r2SCAN predicts that Pt2NiGa (I4/mmm) has a magnitude of m$_s$(Ni) with SOC of 0.84 μB.

r²SCAN+U predicts that Hg3NpSe2Cl6 (C2/m) has a magnitude of m$_s$(Np) with SOC of 2.72 μB and a total spin moment (SOC included) of 2.87 μB per formula unit.

r²SCAN+U predicts that CeTaV$_2$O$_6$ (R3, no. 146) has a magnitude of m$_s$(Ce) with SOC of 0.93 μB, a magnitude of m$_s$(V) with SOC of 2.13 μB and a total spin moment (SOC included) of 0.99 μB per formula unit.

r2SCAN gives Li4RhIrO6 (C2) a magnitude of m$_s$(Rh) with SOC of 0.25 μB and a magnitude of m$_s$(Ir) with SOC of 0.63 μB.

r²SCAN+U gives SrAcCrO$_4$ (I4mm, no. 107) a magnitude of m$_s$(Cr) with SOC of 2.35 μB.

r2SCAN gives Np$_2$H$_2$TeS (P$\bar{3}$m1, no. 164) a magnitude of m$_s$(Np) with SOC of 3.20 μB.

r2SCAN predicts that Hf6FeAs2 (P-62m) has a magnitude of m$_s$(Fe) with SOC of 1.41 μB.

r2SCAN gives FePt$_8$Zn$_2$ (C2/m, no. 12) a magnitude of m$_s$(Fe) with SOC of 3.47 μB, a magnitude of m$_s$(Pt) with SOC of 0.13 μB and a total spin moment (SOC included) of 4.31 μB per formula unit.

r²SCAN+U gives Ta$_2$VO$_6$ (P$\bar{3}$1m, no. 162) a magnitude of m$_s$(V) with SOC of 2.31 μB.

r2SCAN gives Ba$_2$RhPd$_4$Sb$_3$ (P$\bar{4}$m2, no. 115) a magnitude of m$_s$(Rh) with SOC of 0.75 μB and a total spin moment (SOC included) of 1.11 μB per formula unit.

r2SCAN gives LaPtO$_3$ (Pbcm, no. 57) a magnitude of m$_s$(Pt) with SOC of 0.00 μB and a magnitude of m$_s$(O) with SOC of 0.00 μB.

r²SCAN+U gives PbMnO3 (C2/c) a magnitude of m$_s$(Mn) with SOC of 2.55 μB.

r2SCAN predicts that MoPd$_6$Pt (Amm2, no. 38) has a magnitude of m$_s$(Mo) with SOC of 0.37 μB and a total spin moment (SOC included) of 0.53 μB per formula unit.

r²SCAN+U predicts that SnFeLi4O6 (C2) has a magnitude of m$_s$(Fe) with SOC of 3.37 μB.

r²SCAN+rVV10 predicts that BaZr2Bi2 (I4/mmm) has a magnitude of m$_s$(Zr) with SOC of 0.42 μB.

r²SCAN+rVV10 predicts that LiAgUTe$_3$ (Cmcm, no. 63) has a magnitude of m$_s$(U) with SOC of 2.06 μB.

r2SCAN gives MnFeIrGe (Pmn21) a magnitude of m$_s$(Mn) with SOC of 3.46 μB, a magnitude of m$_s$(Fe) with SOC of 2.36 μB and a magnitude of m$_s$(Ir) with SOC of 0.16 μB.

r²SCAN+U gives PuNaCs2Br5 (Cmc21) a magnitude of m$_s$(Pu) with SOC of 5.44 μB and a total spin moment (SOC included) of 5.86 μB per formula unit.

r²SCAN+rVV10 predicts that RbCdPuTe3 (Cmcm) has a magnitude of m$_s$(Pu) with SOC of 4.82 μB and a total spin moment (SOC included) of 4.87 μB per formula unit.

r2SCAN gives CrPd$_{15}$Sb$_4$ (P4/mmm, no. 123) a magnitude of m$_s$(Cr) with SOC of 3.60 μB.

r2SCAN gives Ta$_2$Mn$_3$Ru (P6$_3$/mmc, no. 194) a magnitude of m$_s$(Ta) with SOC of 0.15 μB and a magnitude of m$_s$(Mn) with SOC of 2.56 μB.

r2SCAN gives PuMgBe2H8 (P-3) a magnitude of m$_s$(Pu) with SOC of 4.75 μB and a total spin moment (SOC included) of 5.84 μB per formula unit.

r²SCAN+rVV10 predicts that Ba$_2$MnSnSe$_5$ (Cmc2$_1$, no. 36) has a magnitude of m$_s$(Mn) with SOC of 4.40 μB.

r²SCAN+U gives Zn$_2$NiPoO$_6$ (C2/c, no. 15) a magnitude of m$_s$(Ni) with SOC of 1.67 μB.

r2SCAN predicts that Fe$_2$IrPt$_6$ (Fmmm, no. 69) has a magnitude of m$_s$(Fe) with SOC of 3.45 μB.

r²SCAN+rVV10 predicts that UHBr2 (P63/mmc) has a magnitude of m$_s$(U) with SOC of 2.18 μB.

r2SCAN gives Fe$_3$Pd$_3$Pt$_2$ (Pmmm, no. 47) a magnitude of m$_s$(Pd) with SOC of 0.36 μB, a magnitude of m$_s$(Pt) with SOC of 0.42 μB and a total spin moment (SOC included) of 11.63 μB per formula unit.

r²SCAN+U+rVV10 gives TiIn2RbI6 (P1) a magnitude of m$_s$(Ti) with SOC of 0.99 μB and a total spin moment (SOC included) of 1.01 μB per formula unit.

r²SCAN+rVV10 predicts that K2PbNpS4 (P2/m) has a magnitude of m$_s$(Np) with SOC of 2.80 μB.

r²SCAN+U gives Sr$_2$UVO$_6$ (P2$_1$/c, no. 14) a magnitude of m$_s$(U) with SOC of 0.81 μB and a magnitude of m$_s$(V) with SOC of 1.52 μB.

r²SCAN+rVV10 predicts that K3Ce2HgS6 (C2/m) has a magnitude of m$_s$(Ce) with SOC of 0.54 μB.

r²SCAN+U gives BiFeSbO$_6$ (P312, no. 149) a magnitude of m$_s$(Fe) with SOC of 3.89 μB and a total spin moment (SOC included) of 4.28 μB per formula unit.